Simulation summary

Formula & Symmetry & Case & Method & Remark & Result & observed \\
\hline
Cu8PtNi & P4/m & -0.8% biaxial strain parallel to (001) & EAM (force field) & - & cell volume per atom 11.5 Å³/atom & - \\
Al(100) deposited on BeO2H2(001) & - & - & r2SCAN+rVV10 & this method failed a lab check: work of separation & work of separation 0.274 J/m2 & - \\
Al3Ga2As3Sb2 & Imm2 & - & r²SCAN & - & computed bandgap 1.10 eV & - \\
CuHg2AlS4 & I-4 & Hg vacancy, site 2c at 0 0.5 0.25, in the growth that favours it most & r2SCAN with HSE06 band edges & - & formation energy E_f of the defect with charge +2 for a Fermi level at the top of the valence band 2.00 eV; formation energy E_f of the defect with charge +1 for a Fermi level at the top of the valence band 2.01 eV; formation energy E_f of the defect with charge 0 for a Fermi level at the top of the valence band 1.89 eV; formation energy E_f of the defect with charge -1 for a Fermi level at the top of the valence band 2.12 eV; formation energy E_f of the defect with charge -2 for a Fermi level at the top of the valence band 2.36 eV & - \\
AlAs & P42/mnm & - & HLE17 & - & computed lowest direct bandgap 2.457 eV & AlAs (zincblende, F-43m): smallest direct gap = 3.14 eV (300 K, transmission) \\
CsCa(N3)3·H2O & P-1 & holes & r2SCAN+SOC & The holes are so heavy that they may hop rather than move in bands, which the calculation assumes & highest power factor normalised by the relaxation time at room temperature 5.1 ×10¹⁰ W/(m K² s) & - \\
HfBaN2 & P4/nmm & T/K = 300 & r²SCAN & - & frequency at which the normalised accumulated lattice thermal conductivity for 100 nm crystallites reaches 50% 95 1/cm; frequency at which the normalised accumulated lattice thermal conductivity for 100 nm crystallites reaches 90% 433 1/cm & - \\
CsDyGeI6 & P312 & - & r2SCAN+rVV10 & - & electric field gradient V_zz at Cs -3.79 ×10²¹ V/m²; Cs-site field-gradient asymmetry parameter 0.00; magnitude of e²qQ/h at the Cs site 0.314 MHz; highest pure quadrupole resonance frequency of cesium 0.067 MHz; electric field gradient V_zz at Ge -0.64 ×10²¹ V/m²; Ge-site field-gradient asymmetry parameter 0.00 & - \\
m-ZrO2 & - & C–F defect pair (C_O–F_i) & PBE0 & C_O–F_i(-1) can rearrange into a lower defect; the host may rearrange around C_O–F_i(-1); C_O–F_i can rearrange into a lower defect; F_i can rearrange into a lower defect & association energy for C_O^{×} + F_i′ ⇌ (C_O–F_i)′ (isolated defects minus complex) 1.54 eV & - \\
V2O5 & Cmcm & O vacancy, site 8f at 0 0.25 0.57 & r2SCAN+rVV10 with HSE06 band edges & further charges may be stable; From another starting structure this defect rearranged the whole cell, so a lower form exists, its energies are upper limits, and its levels may be wrong & no. of unpaired e⁻ (charge +2) 0.00; no. of unpaired e⁻ (charge +1) 1 & - \\
Na2Cd2PoO6 & C2/m & - & HSE06 & - & computed bandgap 2.20 eV & - \\
CaTeF6 & C2/m & - & r²SCAN & - & average Bader volume of Ca 12.1 Å³; average Bader volume of Te 13.2 Å³; average Bader volume of F 18.1 Å³ & - \\
Ti2ZrSb3 & Pmc21 & - & r²SCAN & - & zirconium 4d density of states at the Fermi energy per eV per zirconium atom 0.69; titanium 3d density of states at the Fermi energy per eV per titanium atom 0.60; antimony 5s density of states at the Fermi energy per eV per antimony atom 0.004; antimony 5p density of states at the Fermi energy per eV per antimony atom 0.092 & - \\
Sc2Pt2Zn3 & C2/m & - & r²SCAN & - & bulk modulus B_0 119 GPa & - \\
Sc2ZrSnB & P4/mmm & - & r²SCAN & - & cell volume per atom 19.9 Å³/atom & - \\
GaMgAgSe3 & Cm & - & r2SCAN+rVV10 & - & m_h* (∥ b) 0.31 m_e; hole eff. mass (10° from c) 2.7 m_e; hole effective mass m_h* at 10° from the (100) normal 8.1 m_e & - \\